1. C5H11NO5S [P-1, no. 2]: r²SCAN+rVV10 average Bader charge of C 0.45 e, average Bader charge of H 0.15 e, average Bader charge of O -1.26 e, average Bader charge of N -1.42 e, average Bader charge of S 3.85 e
2. BaAg6Al4Ge2O12 [C2/m, no. 12]: r²SCAN, from the optical spectrum intraband plasma energy ħω_p 3.61 eV
3. U2CoPtGa [Pmc2_1, no. 26]: DFT-PBEsol electronic DOS in a window of about ±0.2 eV centered on the Fermi energy 1.681 states/eV per atom, spin polarisation near the Fermi level 6.84 %, maximum spin magnetic moment on a single atom 0.333 Bohr magnetons
4. BN on PtTeSe: r²SCAN+rVV10 interlayer binding energy per unit area 15.7 meV/Å^2, vertical distance between the layers 3.44 angstrom, interface dipole Δ -0.234 eV
5. LiEuBS3 [Pnma]: DFT-r2SCAN cell volume per atom 19.3 A^3/atom
6. GaAlO3 [Cc, no. 9]: DFT-r2SCAN clamped-ion dielectric permittivity ε(∞) 2.69, lowest Γ-point optical vibrational wavenumber 135 cm-1, highest zone-centre vibrational frequency including the LO shift 1067 cm-1
7. Ag6Mo10O33 [P-1, no. 2], O-site F, 2i site at (0.11, 0.67, 0.02): r²SCAN with HSE06 band edges (remark: further charges may be stable) (+1/0) defect level above the top of the valence band 2.46 eV, (+1/0) defect level below the bottom of the conduction band 0.66 eV
8. Be2Nb [P6/mmm]: DFT-PBEsol E_form -0.17 eV per atom [experiment: Be2Nb (Fd-3m): formation enthalpy = -14.6 kcal/mol, or -0.211 eV/atom (298 K)]
9. MgRh6Ge4 [P-6m2, no. 187]: DFT-r2SCAN 400–700 nm absorption cross section per volume of a sphere in water in the small-particle limit 15 μm²/μm³, 700–1350 nm absorption cross section per volume of a sphere in water in the small-particle limit 4.6 μm²/μm³
10. Sr4ZnIn [P4/mmm]: DFT-r2SCAN occupation n_3d per Zn atom 10, E_F-referenced center of mass of the occupied Zn 3d partial DOS -7.10 eV, occupation n_5s per In atom 1.7, E_F-referenced center of mass of the occupied In 5s partial DOS -5.10 eV, occupation n_5p per In atom 3.0, E_F-referenced center of mass of the occupied In 5p partial DOS -1.15 eV
11. Ag2CdSiSe3Te [Cm]: vdW-DF-cx (remark: without LO-TO splitting) highest Γ-point phonon frequency 413 cm-1
12. HfGe [Fm-3m, no. 225]: DFT-r2SCAN maximum phonon energy 29 meV
13. Pb2CmSbO6 [C2/c, no. 15]: DFT-r2SCAN average Bader volume of Pb 21.6 Å³, mean atomic basin volume of curium from Bader analysis 17.0 Å³, average Bader volume of Sb 9.0 Å³, average Bader volume of O 13.5 Å³
14. NaO3 [Imm2, no. 44]: r²SCAN and HSE06 (remark: signs depend on the cell's orientation) piezoelectric modulus d15 22.5 pC/N, piezoelectric modulus d24 -10.3 pC/N, piezoelectric modulus d31 12.5 pC/N, piezoelectric modulus d32 3.8 pC/N, piezoelectric modulus d33 -20.5 pC/N
15. InGa4P5 [R3m], (11-20) surface, 7.8 Å film: PET-OMat-S (machine-learned potential) surface energy per unit area 0.65 J/m2
16. NbAu5 [Cmmm, no. 65]: DFT-r2SCAN mass per unit volume 16.90 g cm⁻³, ⟨d_NN⟩ 2.808 angstrom, a-axis lattice constant 4.393 angstrom, length of lattice vector b 11.98 angstrom, unit cell dimension c 4.024 angstrom, average distance from the Nb site to its 12 nearest neighbors 2.910 angstrom
17. hemihedrite (Pb10ZnCr6Si2O32F2): DFT-r2SCAN computed direct band gap 2.43 eV, computed band-gap energy (incl. SOC) 2.40 eV
18. MgCd2ZnSe4 [I-4]: r²SCAN+rVV10 elastic constant C11 70.2 GPa, elastic constant C12 49.4 GPa, elastic constant C13 49.1 GPa, elastic constant C33 69.5 GPa, elastic constant C44 25.9 GPa, elastic constant C66 26.4 GPa
19. CoNiZn2 [I4/mmm, no. 139]: DFT-r2SCAN modulus of elasticity in shear 59.4 GPa, Young modulus 158 GPa, ν 0.33, mass per unit volume 8.65 g cm⁻³, bulk modulus 153 GPa, universal elastic anisotropy (A_U) 4.2
20. PtAu2Zn7 [P3m1, no. 156]: DFT-r2SCAN compression modulus 108 GPa
21. SrCaB2O5 [Pbca]: DFT-r2SCAN E_form -3.05 eV per atom
22. RaLa2FeS5 [I4/mcm, no. 140]: r²SCAN+SOC Fe orbital moment for magnetization along the c axis 0.064 Bohr magnetons, Fe orbital magnetic moment (spin quantization axis along [110]) 0.054 Bohr magnetons
23. amorphous 56.9Al2O3-37.4HfO2-5.7Nb2O5 (mol%): r²SCAN+rVV10 (remark: a learned potential made the glass) Cahill-Pohl lower limit to the thermal conductivity at room temperature 1.2 W/(m K), high-temperature minimum thermal conductivity (Cahill model) 1.5 W/(m K), speed of sound (longitudinal) 6.32 km/s, transverse speed of sound 3.41 km/s
24. RbTaOIBr3 [P1, no. 1]: DFT-PBEsol (remark: doubtful: it includes the strain energy of another functional's geometry) energy relative to the composition-weighted average of RbTaOBr4 and RbTaOI4 in their C2 forms 3.046 meV/atom